{"compound": "Ta₅Ga₂Al", "space_group": "I4/mcm", "method": "r²SCAN", "E_form [eV per atom]": -0.31}
{"compound": "C₁₈H₁₅Br₂Sb", "space_group": "Fdd2", "method": "r²SCAN+rVV10", "E_form [eV per atom]": 0.01}
{"compound": "Nd₅Te₇", "space_group": "C2/m", "method": "r²SCAN", "E_form [eV per atom]": -1.71}
{"compound": "tantalum(V) chloride (TaCl₅)", "space_group": "C2/m", "method": "r²SCAN-L", "E_form [eV per atom]": -1.55, "experiment": "formation enthalpy = -205.2 kcal/mol (298 K)"}
{"compound": "Na₂CaCeSe₄", "space_group": "P2/m", "method": "r²SCAN+rVV10", "E_form [eV per atom]": -1.82}
{"compound": "V₂RhPd₂", "space_group": "I4/mmm", "method": "r²SCAN", "E_form [eV per atom]": -0.34}
{"compound": "LaPtSn3", "space_group": "P21/m", "method": "r²SCAN", "E_form [eV per atom]": -0.70}
{"compound": "LiHgBi", "space_group": "F-43m", "method": "r²SCAN+rVV10", "E_form [eV per atom]": -0.26}
{"compound": "TaFeRuGa", "space_group": "F4̄3m", "method": "r²SCAN", "E_form [eV per atom]": -0.36}
{"compound": "Fe₄OF₆", "space_group": "C2/c", "method": "r²SCAN+U", "E_form [eV per atom]": -2.30}
{"compound": "KLiPuO3", "space_group": "P21/m", "method": "r²SCAN+U", "E_form [eV per atom]": -2.66}
{"compound": "Ba₂CaRuO₆", "space_group": "Fm3̄m", "method": "OFR2", "remark": "not the ground state", "E_form [eV per atom]": -2.34}
{"compound": "gamma-barium aluminum pentafluoride", "method": "r²SCAN+rVV10", "E_form [eV per atom]": -4.11}
{"compound": "GaMoO₂", "space_group": "P2₁/m", "method": "r²SCAN", "E_form [eV per atom]": -1.63}
{"compound": "Zn₈SbO₅(BO₃)₂(OH)₃", "space_group": "C2", "method": "r²SCANh", "E_form [eV per atom]": -1.60}
{"compound": "SrCaMgPSb", "space_group": "Cmc2₁", "method": "GGA-PBEsol", "E_form [eV per atom]": -1.01}